Computed values

Ta2Te [P4/nmm] / r2SCAN+rVV10 / crystallographic density D$_{x}$: 12.58 g/cm³ / cohesive energy of the solid: 6.65 eV atom⁻¹ / density of states at the Fermi level: 0.82 per eV per atom
PBr4Cl [P-43m] / r2SCAN+rVV10 / crystallographic density D$_{x}$: 3.17 g/cm³ / ΔE vs. competing phases: 22 meV/atom / cohesive energy of the solid: 2.22 eV atom⁻¹
AgNbOF$_{4}$ [C2] / r2SCAN+rVV10 / crystallographic density D$_{x}$: 4.99 g/cm³ / cohesive energy of the solid: 5.03 eV atom⁻¹
HoHfTa3C5 [Cm] / PBE / crystallographic density D$_{x}$: 12.96 g/cm³ / ΔE vs. competing phases: 45 meV/atom / density of states at the Fermi level: 0.27 per eV per atom